DFT results

[r²SCAN with spin–orbit coupling] TaMnPt2 [P4/mmm, no. 123]: orbital magnetic moment of tantalum with spins along c = -0.071 Bohr magnetons
[r²SCAN+U] Co3Mn3V2O16 [P1]: K/μ = 1.70, longitudinal sound velocity vL = 7.09 km/s, shear sound velocity = 4.07 km/s, mean sound velocity vm = 4.52 km/s, Debye temp. = 626 K, minimal lattice thermal conductivity (k_min) = 1.8 W/m-K
[r²SCAN+rVV10] C24H22O4 [P-1, no. 2]: incompressibility = 15 GPa
[HSE06+D3(BJ)] Sb4S2Se3Te [Pm, no. 6] (remark: doubtful: it includes the strain energy of another functional's geometry): heat of formation = -0.18 eV atom⁻¹